Computed values

| Compound | Space group | System | Functional | Remark | Result |
|---|---|---|---|---|---|
| Au1 Bi1 Pd6 | P4/mmm | - | r²SCAN | - | CIE L* 83; a* value 1; CIELAB b* (+ yellow, − blue) 2; colour coordinate C* (CIELAB) 2 |
| Ba1 Mg1 Pb1 | P4/nmm | - | r²SCAN | - | formation energy -0.65 eV per atom |
| Ge1 O8 Zr3 | I-42m | - | Boltzmann equation in r²SCAN | - | ratio of coherence conductivity κ_c to total lattice thermal conductivity κ_L at 300 K (BTE with the r2SCAN functional) 11.00 %; ratio of κ_L in the most conductive direction to that in the least conductive at 300 K (Boltzmann transport, r²SCAN) 1.27; smallest principal value of the lattice thermal conductivity tensor at 300 K from the Boltzmann transport equation with r²SCAN 3.82 W/m-K; average phonon linewidth-to-frequency ratio at 300 K from the Boltzmann transport equation with r2SCAN 2.30 %; directionally averaged lattice thermal conductivity κ_L at 300 K from the r2SCAN phonon BTE 4.52 W/m-K |
| As4 O1 S3 | P1 | (001) plane strained biaxially by +1.5% | PET-OMAD-S+D3(BJ) (machine-learned potential) | without LO-TO splitting | highest optical phonon frequency at Γ 500 cm^-1 |
| Ce1 Cl2 Cs2 S2 | I4/mmm | - | r²SCAN+rVV10 | - | VB1–VB2 splitting 1.24 eV |
| B2 cesium bromide | - | - | vdW-DF2 | - | mean atomic volume 43.1 Å3/atom |
| Sr2LaIrO6 | C2/m | - | r²SCAN | - | m_h* (∥ b) 1.6 m_e; hole effective mass at 3° from the c axis 2.8 m_e; effective mass of holes at 3° to the bc-plane normal 34 m_e |
| C1 V1 W1 | P31m | same cell size and shape as TiWC | r²SCAN | - | basal-plane ρ_e-ph at 300 K 57.48 micro-ohm cm; c-axis electron-phonon resistivity at 300 K 45.22 micro-ohm cm; dimensionless electron–phonon coupling λ_el-ph 0.633; electron mean free path (EMFP) at 300 K 2.654 nm |
| Cr3 Cs1 O8 | P-3 | - | r²SCAN+U | - | bulk modulus K 21 GPa |
| Al1 Ni1 V2 | P4/mmm | - | r²SCAN | The state that began with all its spins parallel has lost its moments, and lies 40 meV per spin above this order in r2SCAN, which is far less than parallel spins do in the model. So its spins don't follow the model, and none of these values can be relied on | ⟨μ_spin(V)⟩ including induced moments 1.36 μ_B |
| Bi2 Cu1 Y6 | P-62m | - | r²SCAN+rVV10 | - | bulk modulus K 60 GPa |
| Au2 Sr2 Zn1 | Immm | - | r²SCAN | - | ε_2 at 3 eV excluding the intraband (Drude) term 4.7; ε_2 at 5 eV excluding the intraband (Drude) term 4.4 |
| V2Ni4Al3Ga3 | I4/mmm | - | GGA-PBEsol | - | mean atomic volume 12.4 Å3/atom |
| Al12 Ba6 Bi2 O27 | R3 | - | HSE | - | calculated smallest direct gap 4.72 eV; calculated energy gap including spin-orbit interaction 4.15 eV; calculated direct band gap with SOC 4.15 eV |
| Ni1 Pd3 Se6 Tl2 | P-3m1 | - | r²SCAN | - | mean atomic volume 22.8 Å3/atom |
| alpha-gadolinium sesquisulfide | - | - | r²SCAN | - | electron effective mass along the b axis 0.40 m_e; electron effective mass along [001] 0.44 m_e; effective mass of electrons along the crystallographic a axis 0.48 m_e |